First-principles data

We ran DFT (PBEsol) on CaAuF5 [P-1] (remark: without LO-TO splitting) and found that its top zone-centre optical mode is 598 1/cm.
When Tc2H [P-3m1] is calculated with r2SCAN meta-GGA, the imaginary dielectric function ε_2 (interband only) at 3 eV is 32 and the imaginary dielectric function ε_2 (interband only) at 5 eV is 12.
We ran r2SCAN meta-GGA on TbMoO4Cl [C2/m] (at 300 K) and found that its κ_L along a is 1.9 W/m-K, its lattice thermal conductivity along the b axis is 1.8 W/m-K and its lattice thermal conductivity along the c axis is 2.2 W/m-K.
We ran HSE06 hybrid DFT on substitutional N at the SiO2/Si(001) interface, Si site, abrupt interface model (sheet concentration of 1.69×10¹⁴ atoms/cm²) (remark: another sort of site lies lower; energies inside the oxide are probably several eV too high; a lone dopant may differ; an idealized interface; this method failed its lab check) and found that its energy with respect to the main interfacial site when replacing Si in the silicon interior is 1.06 eV, its energy change on moving the impurity from the main interface site to a substitutional site in the second atomic layer of Si is 0.00 eV, its E(X_O, interface) − E(X, main interface site) is -0.90 eV and its dopant energy on the Si sublattice deep inside SiO2, relative to the primary interface site is 12.47 eV.
When Nb3W2Mo3 [Immm] (+1% biaxial strain in the (001) plane) is calculated with DFT (PBEsol), the density of electronic states g(E) within roughly 0.2 eV on either side of the Fermi level is 0.468 states/eV per atom, the E_strained − E_unstrained is 4.126 meV/atom and the mean in-plane stress σ_∥ (positive = tensile) is 3.884 GPa.
We ran mBEEF on Ti2Al [Immm] (remark: doubtful: it includes the strain energy of another functional's geometry) and found that its ΔH_f is -0.30 eV per atom.
When K2Zn3O4 [C2/c] (at 300 K) is calculated with r2SCAN meta-GGA, the lattice component of thermal conductivity (κ_l) is 2.7 W/m-K, the lattice contribution to thermal conductivity in the isotopically pure limit is 2.7 W/m-K, the lattice thermal conductivity of a polycrystal with 100 nm grains is 2.2 W/m-K, the thermal diffusivity of the lattice is 1.1 mm²/s, the constant-volume volumetric heat capacity ρc_v is 2.44 MJ/(m³ K) and the specific-heat-weighted anharmonic phonon linewidth in percent of frequency is 2.7.
When SrReO2N [Pmma] is calculated with HSE06 hybrid DFT, the calculated E_g^SOC is 0.00 eV.
We ran PET-OMat-S (machine-learned potential) on LaPdZn2Al [Imm2] and found that its lowest ω_opt(Γ) (< 0 if imaginary) is 76.32 1/cm.
When Ba3SiO [Pm-3m] is calculated with r2SCAN+rVV10, the second-order elastic constant C11 is 89.8 GPa, the second-order elastic constant C12 is 22.7 GPa and the second-order elastic constant C44 is 26.6 GPa.
When millerite (nickel(II) sulfide) [R3m] is calculated with r2SCAN meta-GGA, the absolute value of the nuclear quadrupole coupling constant of sulfur is 0.982 MHz and the highest S NQR frequency is 0.496 MHz.
When HfSi2O6(110) [C2/c] (outermost layer O, subsurface HfO) is calculated with r2SCAN meta-GGA, the energy of filled surface states above the top of the valence band is 0.33 eV, the depth of empty surface states below the conduction band minimum is 0.48 eV and the isotropic surface stress f (tensile positive) is 2.3 N/m.
When conduction electrons in zinc silicate-I is calculated with r2SCAN+SOC, the Seebeck coefficient at 600 K and a carrier concentration of 1e+18 cm⁻³ is -462 μV K⁻¹, the Seebeck coefficient at 600 K and a carrier concentration of 1e+19 cm⁻³ is -268 μV K⁻¹ and the Seebeck coefficient at 600 K and a carrier concentration of 1e+20 cm⁻³ is -102 μV K⁻¹.
When F on O's site in BaMgTe2O7 [Ama2] (site 8c at 0.01 0.34 0.81) is calculated with HSE06 hybrid DFT, the transition level (+1/−1) above E_v is 2.56 eV and the transition level (+1/−1) below E_c is 1.25 eV.
We ran r2SCAN+rVV10 on Ni2TiTe3 [P21/m] and found that its density ρ is 6.72 g/cm³.
We ran r2SCAN meta-GGA on CoZr6N4 [Cmcm] and found that its shear modulus G is 125 GPa, its elastic modulus (E) is 311 GPa, its Poisson's ratio ν is 0.24, its density ρ is 7.19 g/cm³, its bulk modulus under hydrostatic loading is 200 GPa and its universal anisotropy factor A_U is 0.06.